orthorhombic Co5Al3 [Cmmm, orthorhombic] | r2SCAN | unit cell volume (16 atoms): 182.7 Å³ | volume per atom: 11.42 Å³
YRuAl3 [Pm-3m] | r2SCAN | unit cell volume: 263.6 Å³ | number of formula units Z: 3 | volume per atom: 17.57 Å³